DFT results

Sr2MgN2 (space group Ibam) / r2SCAN shifted to the HSE06 gap / calculated optical absorption onset relative to Eg 0.09 eV / threshold energy for direct absorption of 10 per micrometer 3.36 eV / α at 589 nm (direct transitions only) 0.89 per μm / ideal solar conversion efficiency of a 0.5 micron thick PV cell without phonon-assisted absorption 17.3 %
Ag5AsSe4Cl2 (space group Amm2) / r2SCAN+rVV10 shifted to the HSE06 gap / calculated optical absorption onset relative to Eg 0.31 eV / threshold energy for direct absorption of 10 per micrometer 2.07 eV / α at 589 nm (direct transitions only) 12 per μm / ideal solar conversion efficiency of a 0.5 micron thick PV cell without phonon-assisted absorption 22.9 %
Rb2TiSeS2 (space group Cmcm) / r2SCAN+rVV10 shifted to the HSE06 gap / calculated optical absorption onset relative to Eg 0.02 eV / threshold energy for direct absorption of 10 per micrometer 2.22 eV / ideal solar conversion efficiency of a 0.5 micron thick PV cell without phonon-assisted absorption 21.6 %
Fe3O4 (space group Imma, #74) / r2SCAN+U shifted to the HSE06 gap / calculated optical absorption onset relative to Eg 0.63 eV / threshold energy for direct absorption of 10 per micrometer 1.60 eV / α at 589 nm (direct transitions only) 1.1 per μm / ideal solar conversion efficiency of a 0.5 micron thick PV cell without phonon-assisted absorption 16.9 %